Calculated properties

ordered CuBr1.5Cl0.5 (C2/m, #12) / r2SCAN+rVV10 / hole eff. mass (b direction) 0.33 m_0
FrPH (P1) / r2SCAN+rVV10 / mh* (11° from b) 1.8 m_0 / m*h (21° off [1−11]) 7.6 m_0 / hole effective mass at 20° from the c* axis 18 m_0
GaO6PtTa (P42nm, #102) / DFT (r2SCAN) / in-plane (ab) hole effective mass 2.3 m_0
Cr2Cs3H9 (P63/mmc, #194) / DFT (r2SCAN) / m*h,∥c 46 m_0
TlIn5S8 (Cm) / DFT (r2SCAN) / hole effective mass at 13° from the c axis 0.95 m_0 / hole eff. mass (b direction) 1.9 m_0 / effective mass of holes at 13° to the bc-plane normal 5.4 m_0
FO4PaSi (C2/m, #12) / DFT (r2SCAN) / hole effective mass at 18° from the c* axis 1.2 m_0 / valence-band hole effective mass at an angle of 18° to a 3.1 m_0 / hole eff. mass (b direction) 7.6 m_0
C19H14N2 (P-1) / r2SCAN+rVV10 / mh* (5° from b) 1.9 m_0 / m*h (15° off [10−1]) 13 m_0
KMnRhCl6 (P312) / r2SCAN+U+rVV10 / in-plane (ab) hole effective mass 8.3 m_0 / m*h,∥c 11 m_0
C14H15ClO2S (P-1, #2) / r2SCAN+rVV10 / effective hole mass at 4 degrees from the direction perpendicular to the a–c plane 9.7 m_0 / effective mass of holes at 6° to the bc-plane normal 27 m_0 / hole effective mass at 3° from the c axis 34 m_0
C20H8N2S4 (P21, #4) / r2SCAN+rVV10 / hole eff. mass (b direction) 3.8 m_0
C14H16O2 (P21, #4) / r2SCAN+rVV10 / hole effective mass along [10−1] 3.5 m_0 / hole eff. mass (b direction) 7.7 m_0 / m*h (26° off [101]) 30 m_0
Mg3ZnO4 (R-3m) / DFT (r2SCAN) / in-plane (ab) hole effective mass 2.2 m_0 / m*h,∥c 32 m_0
CdInP2Rb (C2/m, #12) / r2SCAN+rVV10 / hole eff. mass (b direction) 0.26 m_0 / m*h,a 3.1 m_0 / out-of-plane hole effective mass (⊥ ab) 14 m_0
CoGe2IrLi2Ti2 (P-4m2, #115) / DFT (r2SCAN) / in-plane (ab) hole effective mass 1.4 m_0 / m*h,∥c 3.2 m_0
Al4O8Ti (C2/m, #12) / DFT (r2SCAN) / hole effective mass at 9° from the c* axis 4.6 m_0 / hole eff. mass (b direction) 4.7 m_0 / valence-band hole effective mass at an angle of 9° to a 13 m_0
scheelite-type F4LiSc / DFT (r2SCAN) / in-plane (ab) hole effective mass 17 m_0 / m*h,∥c 2.1 m_0
Cs2CuF6Li (P-3m1, #164) / DFT (r2SCAN) / in-plane (ab) hole effective mass 38 m_0 / m*h,∥c 32 m_0
Ca2LaNbO6 (Pc, #7) / DFT (r2SCAN) / m*h (6° off [10−1]) 3.2 m_0 / hole eff. mass (b direction) 4.6 m_0 / effective mass of holes at 25° to the bc-plane normal 9.6 m_0
BrCsF2Tl2 (P21/m, #11) / r2SCAN+rVV10 / hole eff. mass (b direction) 2.2 m_0 / effective mass of holes at 8° to the bc-plane normal 2.8 m_0 / hole effective mass at 8° from the c axis 5.9 m_0
MoO5SiSr (C2/c, #15) / r2SCAN+U / m*h,∥c 0.26 m_0 / mh* normal to the bc plane 47 m_0
B2CsH8Rb (R-3m, #166) / DFT (r2SCAN) / in-plane (ab) hole effective mass 4.9 m_0 / m*h,∥c 4.6 m_0
trechmannite (AgAsS2) / DFT (r2SCAN) / in-plane (ab) hole effective mass 1.6 m_0 / m*h,∥c 3.1 m_0
AuCeCsTe3 (Cmcm, #63) / r2SCAN+rVV10 / m*h,a 0.46 m_0 / m*h,∥c 2.1 m_0
C14H24O2 (P21, #4) / r2SCAN+rVV10 / hole eff. mass (b direction) 11 m_0 / hole effective mass at 14° from the c axis 12 m_0 / effective mass of holes at 14° to the bc-plane normal 18 m_0
CuH4K3 (Pmmn, #59) / DFT (r2SCAN) / m*h,a 0.83 m_0 / hole eff. mass (b direction) 8.5 m_0 / m*h,∥c 14 m_0
Tl2Sn(PO4)2 (P-3) / DFT (r2SCAN) / in-plane (ab) hole effective mass 3.1 m_0 / m*h,∥c 11 m_0
RbTcO2F4 (P-421m) / r2SCAN+rVV10 / in-plane (ab) hole effective mass 26 m_0
Cl6HgTl2Zn (C2/m, #12) / r2SCAN+rVV10 / hole effective mass at 15° from the c axis 0.92 m_0 / hole eff. mass (b direction) 1.3 m_0 / effective mass of holes at 15° to the bc-plane normal 2.0 m_0
AlBiF6 (R-3, #148) / DFT (r2SCAN) / in-plane (ab) hole effective mass 16 m_0 / m*h,∥c 4.3 m_0
RbPb2YCl8 (P2/m) / r2SCAN+rVV10 / hole effective mass at 10° from the c* axis 1.3 m_0 / valence-band hole effective mass at an angle of 10° to a 3.0 m_0 / hole eff. mass (b direction) 4.3 m_0
AgNa2O4Pd (P2/m, #10) / DFT (r2SCAN) / hole eff. mass (b direction) 3.1 m_0 / hole effective mass at 7° from the c* axis 4.3 m_0 / valence-band hole effective mass at an angle of 7° to a 15 m_0
Ca2O8SrV2 (R-3, #148) / DFT (r2SCAN) / in-plane (ab) hole effective mass 6.0 m_0 / m*h,∥c 3.0 m_0